First-principles data

Compound, Space group, System, Theory, Remark, Result, measured
TiPb9O11, "P4, No. 75", -, r2SCAN + spin-orbit coupling, -, valence spin splitting 0.00 meV; valence spin splitting coefficient α 0.06 eV Å; conduction spin splitting 13 meV; conduction spin splitting coefficient α 0.31 eV Å, -
Ga2Mn3MoC2, "P3m1, No. 156", -, r2SCAN, -, states at the Fermi level per eV per atom of its element (Mo 4d) 0.71; states at the Fermi level per eV per atom of its element (Mn 3d) 0.80; states at the Fermi level per eV per atom of its element (Ga 4s) 0.013; states at the Fermi level per eV per atom of its element (Ga 4p) 0.13; states at the Fermi level per eV per atom of its element (C 2p) 0.057, -
Pt12ZnIn3, P4/mmm, -, r2SCAN, -, calculated band gap with spin-orbit coupling 0.00 eV, -
CuAlS2(101) with a rhombohedral MoS2(0001) overlayer, -, -, r2SCAN+rVV10 with HSE06 band edges, -, valence offset (film less substrate) 0.29 eV; conduction offset (film less substrate) -1.43 eV, -
rock-salt TaC, "Fm-3m, No. 225", -, PBEsol, -, elastic constant C33 784 GPa; elastic constant C44 184 GPa; elastic constant C66 184 GPa, "C44 190 GPa (B1, single crystal, neutron data)"
Zr3Zn2O, P4132, -, r2SCAN, -, plasma frequency 2.35 eV; rms Fermi velocity 2.25 ×10⁵ m/s; resistivity times mean free path 21.1 ×10⁻¹⁶ Ω m²; spin polarisation of current 23 %, -
InMnNb6, "Pm-3, No. 200", -, r2SCAN, -, states at the Fermi level 0.62 per eV per atom, -
PdTaHf2, "P4/mmm, No. 123", -, r2SCAN, -, states at Fermi level with spin-orbit coupling 0.69 per eV per atom, -
Zn11AgY, "C2/m, No. 12", -, r2SCAN, -, nearest neighbours (Zn–Zn) 2.54 Å; nearest neighbours (Ag–Zn) 2.57 Å; nearest neighbours (Y–Zn) 3.14 Å, -
rhombohedral NbLiO3, "R3c, No. 161", -, HSE06, -, lattice constant a 5.130 Å; lattice constant c 13.83 Å; density 4.673 g/cm³; mean distance to the nearest neighbour 1.906 Å; shortest distance from Li to its first shell of neighbours 2.061 Å; longest distance from Li to its first shell of neighbours 2.236 Å, "a = 5.148 Å (single crystal), density 4.64 g/cm³ (trigonal 3m, single crystal)"
Y2Se2S, "Cmcm, No. 63", -, r2SCAN + spin-orbit coupling, -, valence spin splitting 0.00 meV; valence spin splitting coefficient α 0.00 eV Å; conduction spin splitting 0.00 meV; conduction spin splitting coefficient α 0.00 eV Å, -
ZrHf4C4 (110), "I4/m, No. 87", "outermost layer a half layer of Zr, subsurface HfC", r2SCAN, -, surface energy 2.6 J/m2, -
Be10Mn4YbAs10, "C2/m, No. 12", -, r2SCAN, -, shear modulus 48 GPa; Young's modulus 121 GPa, -
amorphous Zn62W20Ga18 oxide, -, -, r2SCAN+rVV10, a learned potential made the glass, Cahill-Pohl minimum thermal conductivity at 300 K 0.80 W/(m K); Cahill-Pohl minimum thermal conductivity at high temperature 0.87 W/(m K); longitudinal speed of sound 4.20 km/s; transverse speed of sound 2.18 km/s, -
FeNi3BaO8, "C2/m, No. 12", at 600 K, r2SCAN+U, -, lattice thermal conductivity within one 100 nm grain (a) 6.2 W/(m K); lattice thermal conductivity within one 100 nm grain (b) 8.1 W/(m K); lattice thermal conductivity within one 100 nm grain (c) 2.7 W/(m K), -
CuTaS2, P63/mmc, -, r2SCAN, -, wavelength (dip in reflectance) 460 nm; reflectance (dip in reflectance) 26 %, -
C12H24B2F8GdNa5O21, "R32, No. 155", -, r2SCAN+rVV10, -, effective density of valence states at 300 K 1.6e+21 per cm³; distance to the next valence band of its spin 0.00 eV; distance to the valence top of the other spin 0.00 eV, -
IrLaSi3, "I4mm, No. 107", -, r2SCAN, -, interband ε2 (0.5 eV) 25; interband ε2 (0.75 eV) 29; interband ε2 (1 eV) 29; interband ε2 (1.25 eV) 20; interband ε2 (1.5 eV) 34; interband ε2 (2 eV) 19, -
C14 Zn2Ti, "P63/mmc, No. 194", -, r2SCAN, -, shear modulus 79 GPa; Young's modulus 194 GPa, -
InPtTb, "P-62m, No. 189", -, r2SCAN, -, resistivity at 300 K 49 μΩ cm, -
Nb5Mo, Cmmm, -, r2SCAN, -, mean Bader charge (Nb) 0.14 e; mean Bader charge (Mo) -0.69 e, -
Ba2La2Ag2SeS5, Cm, -, MACE-MPA-0 (machine-learned potential), -, volume 27 Å³/atom, -
ZnCdGeSe4, "I-4, No. 82", -, r2SCAN+rVV10, -, nearest neighbours (Ge–Se) 2.38 Å; nearest neighbours (Zn–Se) 2.48 Å; nearest neighbours (Cd–Se) 2.63 Å, -
Mn5Mg7O12, "P3m1, No. 156", -, r2SCAN+U, -, formation energy -2.6 eV/atom, -